{"formula": "La2Ir4Ga3Sb", "sg": "P-4m2", "xc": "r2SCAN meta-GGA", "formation energy relative to the convex hull [meV/atom]": 44, "cohesive energy [eV/atom]": 5.54, "Fermi-level density of states [per eV per atom]": 0.43, "band-structure Sommerfeld coefficient γ_band [mJ/(mol K²)]": 10.2, "ρ [g cm⁻³]": 11.64, "spin-orbit-corrected formation energy per atom [eV/atom]": -0.786}
{"formula": "Ti₄P₅", "sg": "I4/m, no. 87", "xc": "PBEsol+DMFT", "γ_el [mJ/(mol K²)]": 8.118}
{"formula": "LiYSeS", "sg": "R3m", "xc": "r2SCAN meta-GGA", "phonon entropy at 50 K [J/(mol K)]": 11.2, "phonon entropy at 100 K [J/(mol K)]": 41.2, "phonon entropy at 200 K [J/(mol K)]": 94.0, "phonon entropy at 298 K [J/(mol K)]": 130.0, "phonon entropy at 600 K [J/(mol K)]": 197.6, "phonon entropy at 1000 K [J/(mol K)]": 248.0}
{"formula": "Cr₃N", "sg": "P6₃22, no. 182", "xc": "PBEsol+DMFT", "γ_el [mJ/(mol K²)]": 12.504}